Simulation summary

At the r2SCAN+rVV10 level, tin-119 Mössbauer spectra of Cs2SnSb2 (cesium tin antimonide) in Ibam shows a Sn isomer shift relative to CaSnO3 or SnO2 of 1.89 mm/s, a ΔEQ(Sn) of -0.04 mm/s, an EFG tensor eigenvalue Vzz for Sn of 0.53 ×10²¹ V/m² and an EFG asymmetry parameter η at the Sn site of 0.09.
According to r²SCAN, the 119Sn Mössbauer spectrum of Mg3RhSn in Cmcm has a Sn isomer shift relative to CaSnO3 or SnO2 of 1.82 mm/s, a ΔEQ(Sn) of 1.60 mm/s, an EFG tensor eigenvalue Vzz for Sn of -18.9 ×10²¹ V/m² and an EFG asymmetry parameter η at the Sn site of 0.33.
According to r²SCAN, tin-119 Mössbauer spectra of La2Pd2Sn intermetallic in Immm has a Sn isomer shift relative to CaSnO3 or SnO2 of 1.70 mm/s, a ΔEQ(Sn) of 0.64 mm/s, an EFG tensor eigenvalue Vzz for Sn of -7.04 ×10²¹ V/m² and an EFG asymmetry parameter η at the Sn site of 0.76.
At the r2SCAN+rVV10 level, tin-119 Mössbauer spectra of BaPb2SnS4 (barium lead tin sulfide) in Imma shows a Sn isomer shift relative to CaSnO3 or SnO2 of 3.89 mm/s, a ΔEQ(Sn) of 0.08 mm/s, an EFG tensor eigenvalue Vzz for Sn of -0.99 ×10²¹ V/m² and an EFG asymmetry parameter η at the Sn site of 0.04.
At the r²SCAN level, the 119Sn Mössbauer spectrum of SnV3O9 in Cc shows a Sn isomer shift relative to CaSnO3 or SnO2 of -0.02 mm/s, a ΔEQ(Sn) of -0.19 mm/s, an EFG tensor eigenvalue Vzz for Sn of 2.13 ×10²¹ V/m² and an EFG asymmetry parameter η at the Sn site of 0.66.
At the r²SCAN level, tin-119 Mössbauer spectra of CaLaPd4Sn2 intermetallic in P-6m2 shows a Sn isomer shift relative to CaSnO3 or SnO2 of 1.70 mm/s, a ΔEQ(Sn) of -1.35 mm/s, an EFG tensor eigenvalue Vzz for Sn of 16.3 ×10²¹ V/m² and an EFG asymmetry parameter η at the Sn site of 0.00.
According to r²SCAN, the 119Sn Mössbauer spectrum of CaSnO3 in Imma has a Sn isomer shift relative to CaSnO3 or SnO2 of 0.03 mm/s, a ΔEQ(Sn) of 0.14 mm/s, an EFG tensor eigenvalue Vzz for Sn of -1.70 ×10²¹ V/m² and an EFG asymmetry parameter η at the Sn site of 0.28.
At the r²SCAN level, tin-119 Mössbauer spectra of Mg5GaSn intermetallic in P4/mmm shows a Sn isomer shift relative to CaSnO3 or SnO2 of 1.91 mm/s, a ΔEQ(Sn) of 0.23 mm/s, an EFG tensor eigenvalue Vzz for Sn of -2.73 ×10²¹ V/m² and an EFG asymmetry parameter η at the Sn site of 0.00.
At the r2SCAN+rVV10 level, the 119Sn Mössbauer spectrum of SrSnBi2 in P4/mmm shows a Sn isomer shift relative to CaSnO3 or SnO2 of 2.81 mm/s, a ΔEQ(Sn) of -0.84 mm/s, an EFG tensor eigenvalue Vzz for Sn of 10.1 ×10²¹ V/m² and an EFG asymmetry parameter η at the Sn site of 0.00.